DFT results

RbNaCoBr4 (space group P21/m) | r²SCAN+U+rVV10 shifted to the HSE06 gap | onset of direct absorption at 1 per μm: 4.32 eV | computed onset above band gap: 0.08 eV | onset of direct absorption at 10 per μm: 4.54 eV | direct absorption at 589 nm: 0.00 per μm | efficiency of an ideal solar cell 0.5 μm thick by direct absorption: 0.0 %
Ni2FeRhO6 (space group #146) | r²SCAN+U | bulk over shear modulus: 2.36 | longitudinal sound speed: 7.12 km/s | transverse sound speed: 3.70 km/s | mean sound speed: 4.14 km/s | Debye temperature: 574 K | minimum lattice thermal conductivity: 1.7 W/(m K)
InP | PBEsol, with the gap widened to HSE06's | electronic permittivity with the gap widened to HSE06's: 9.1 | static permittivity with the gap widened to HSE06's: 11.8
Mn2Ni3Si3 (space group #229) | r2SCAN | density: 6.48 g/cm³ | energy above competing phases: 180 meV/atom | cohesive energy: 4.64 eV/atom | states at Fermi level: 0.48 per eV per atom